Computed values

Q: What does r²SCAN give for Ir2 Rh3 Sc1 in P-3m1, no. 164?
A: The cell volume V is 174.5 Å³ and the number of formula units Z is 2.

Q: What does r²SCAN give for Ba4 O10 Sc3 in I4/mmm, no. 139?
A: The cell volume (34 atoms) is 524.3 Å³.

Task: estimate the r²SCAN result for SrPtAs in I41md.
Answer: unit cell volume 278.4 Å³ and number of formula units Z 4

Task: estimate the r²SCAN result for Nb1 O48 Pb15 Zr16 in P1, no. 1.
Answer: cell volume V (80 atoms) 1165 Å³ and volume per atom 14.56 Å³

Q: What does HSEsol give for ordered AgGaTe1.5S0.5 in C2, no. 5?
A: The cell volume V (16 atoms) is 435.8 Å³.

Task: estimate the vdW-DF-C09 result for Ga1 S2 Sb3 Se2 Te2 in Cm, no. 8.
Answer: unit-cell volume (20 atoms) 529.1 Å³ and volume per atom 26.46 Å³

Task: estimate the SG4 result for Ga4 La3 in Immm, no. 71.
Answer: unit cell volume (14 atoms) 352.1 Å³

Q: What does r²SCAN give for Ga4 O15 Sr6 Y2 in P2/c, no. 13?
A: The unit cell volume is 803.0 Å³, the number of formula units Z is 2 and the volume per atom is 14.87 Å³.

Task: estimate the r²SCAN result for B3 F1 Mg5 O9 in Pnma, no. 62.
Answer: unit-cell volume 673.9 Å³ and number of formula units Z 4

Q: What does MACE-MPA-0 (machine-learned potential) give for Al4 Lu1 Nb1 in F-43m, no. 216?
A: The conventional cell volume is 419.2 Å³, the number of formula units Z is 4 and the volume per atom is 17.47 Å³.

Q: What does EAM (force field) give for Au1 Co1 Cu1 Fe1 in Pmm2, no. 25?
A: The conventional cell volume is 50.81 Å³ and the number of atoms in the cell is 4.

Q: What does HSE give for Ag1 Cs1 Po1 in P4/nmm, no. 129?
A: The conventional cell volume (Z = 2) is 233.1 Å³.

Q: What does PET-OMat-S (machine-learned potential) give for Mn1 Ni1 Rh1 Ta1 in I-4m2, no. 119?
A: The unit-cell volume is 111.5 Å³, the number of atoms in the cell is 8 and the volume per atom is 13.93 Å³.

Task: estimate the MACE-MPA-0 (machine-learned potential) result for Li3Pb in Fm-3m.
Answer: cell volume 307.0 Å³, number of atoms in the cell 16 and volume per atom 19.19 Å³

Task: estimate the r²SCAN result for thiospinel NiRh2S4.
Answer: unit cell volume 908.5 Å³ and number of atoms in the cell 56

Task: estimate the GGA-PBE result for GeHf3O8 in C2.
Answer: unit cell volume (24 atoms) 669.6 Å³ and volume per atom 27.90 Å³